Computed values

Task: estimate the r2SCAN meta-GGA result for Ca2RhIr3Ge4 [P-4m2].
Answer: Im ε_inter at ħω = 3 eV 9.6 and Im ε_inter at ħω = 5 eV 5.5

Q: What does r2SCAN meta-GGA give for Ti4SbAsN2 [P-6m2]?
A: The Im ε_inter at ħω = 0.5 eV is 49, the Im ε_inter at ħω = 0.75 eV is 38, the Im ε_inter at ħω = 1 eV is 42, the Im ε_inter at ħω = 1.25 eV is 40, the Im ε_inter at ħω = 1.5 eV is 28 and the Im ε_inter at ħω = 2 eV is 21.

Task: estimate the r2SCAN meta-GGA result for La2Ir4SnSb3 [P-4m2].
Answer: Im ε_inter at ħω = 0.5 eV 30, Im ε_inter at ħω = 0.75 eV 19, Im ε_inter at ħω = 1 eV 19, Im ε_inter at ħω = 1.25 eV 24, Im ε_inter at ħω = 1.5 eV 18 and Im ε_inter at ħω = 2 eV 14

Q: What does r2SCAN meta-GGA give for Ba2Pt5Si4 [C2/m]?
A: The Im ε_inter at ħω = 0.5 eV is 29, the Im ε_inter at ħω = 0.75 eV is 33, the Im ε_inter at ħω = 1 eV is 23, the Im ε_inter at ħω = 1.25 eV is 16, the Im ε_inter at ħω = 1.5 eV is 14 and the Im ε_inter at ħω = 2 eV is 14.

Q: What does r2SCAN meta-GGA give for Zn6InGa12 [R-3m]?
A: The Im ε_inter at ħω = 3 eV is 7.8 and the Im ε_inter at ħω = 5 eV is 2.0.

Task: estimate the r2SCAN meta-GGA result for ErNi2Si2 [I4/mmm].
Answer: Im ε_inter at ħω = 3 eV 9.9 and Im ε_inter at ħω = 5 eV 7.8

Task: estimate the r2SCAN meta-GGA result for CaPdAgZn [R3m].
Answer: Im ε_inter at ħω = 3 eV 6.4 and Im ε_inter at ħω = 5 eV 4.0

Task: estimate the r2SCAN meta-GGA result for La2Pt3InAl4 [P-4m2].
Answer: Im ε_inter at ħω = 0.5 eV 69, Im ε_inter at ħω = 0.75 eV 41, Im ε_inter at ħω = 1 eV 27, Im ε_inter at ħω = 1.25 eV 22, Im ε_inter at ħω = 1.5 eV 24 and Im ε_inter at ħω = 2 eV 14

Q: What does r2SCAN meta-GGA give for Sc5MgRh6 [Immm]?
A: The Im ε_inter at ħω = 0.5 eV is 65, the Im ε_inter at ħω = 0.75 eV is 57, the Im ε_inter at ħω = 1 eV is 47, the Im ε_inter at ħω = 1.25 eV is 31, the Im ε_inter at ħω = 1.5 eV is 20 and the Im ε_inter at ħω = 2 eV is 11.

Task: estimate the r2SCAN meta-GGA result for Rh2InSn [P4/mmm].
Answer: Im ε_inter at ħω = 0.5 eV 14, Im ε_inter at ħω = 0.75 eV 20, Im ε_inter at ħω = 1 eV 17, Im ε_inter at ħω = 1.25 eV 14, Im ε_inter at ħω = 1.5 eV 11 and Im ε_inter at ħω = 2 eV 17

Task: estimate the r2SCAN meta-GGA result for CaNiSb [Pnma].
Answer: Im ε_inter at ħω = 3 eV 8.9 and Im ε_inter at ħω = 5 eV 7.7

Task: estimate the r2SCAN meta-GGA result for PdCuSi [P4/nmm].
Answer: Im ε_inter at ħω = 0.5 eV 80, Im ε_inter at ħω = 0.75 eV 55, Im ε_inter at ħω = 1 eV 40, Im ε_inter at ħω = 1.25 eV 19, Im ε_inter at ħω = 1.5 eV 14 and Im ε_inter at ħω = 2 eV 11